Simulation summary

TiZr2N3 (P-3m1), using the HfZr2N3 cell parameters by DFT (PBEsol) → ρλ figure of merit for c-axis transport 7.779 10⁻¹⁶ Ω m²
dimolybdenum nitride (Mo2N) (P42/mnm), using the Ti2N cell parameters by DFT (r2SCAN) → ρλ figure of merit for c-axis transport 7.083 10⁻¹⁶ Ω m²
HfNb2N3 (I4/mmm) by DFT (PBEsol) → ρλ figure of merit for c-axis transport 17.85 10⁻¹⁶ Ω m²
hcp titanium, biaxially strained by -3.6% in the (0001) plane by DFT-LDA → ρλ figure of merit for c-axis transport 8.516 10⁻¹⁶ Ω m², energy difference ΔE with respect to the unstrained lattice 28.91 meV/atom, average in-plane normal stress (+ tensile, − compressive) -7.723 GPa
Be (P63/mmc), at 2.5 GPa by DFT-LDA → ρλ figure of merit for c-axis transport 25.53 10⁻¹⁶ Ω m²
TiTa2C3 (I4/mmm) by DFT (r2SCAN) → ρλ figure of merit for c-axis transport 8.637 10⁻¹⁶ Ω m²
hcp rhenium (P63/mmc) by WC → ρλ figure of merit for c-axis transport 4.469 10⁻¹⁶ Ω m²
Sc2Al (P63/mmc) by DFT (PBEsol) → ρλ figure of merit for c-axis transport 8.091 10⁻¹⁶ Ω m²
Pt2Al3 (P-3m1) by DFT (r2SCAN) → ρλ figure of merit for c-axis transport 28.37 10⁻¹⁶ Ω m²
TiTa2N3 (P-6m2) by DFT (PBEsol) → ρλ figure of merit for c-axis transport 94.04 10⁻¹⁶ Ω m²
TaVWC2 (R3m), on the lattice of HfVWC2 by DFT (r2SCAN) → ρλ figure of merit for c-axis transport 6.812 10⁻¹⁶ Ω m²
gamma-CuTi-type TiAg by DFT (PBEsol) → ρλ figure of merit for c-axis transport 19.19 10⁻¹⁶ Ω m²